Computed values

Task: estimate the hybrid DFT (HSE06) result for Ag1 F6 Zr1 (space group P-1, No. 2) (wavelength: 193).
Answer: HSE06 refractive index at 193 nm 1.51 and optical birefringence at a wavelength of 193 nm based on the HSE06 electronic structure 0.152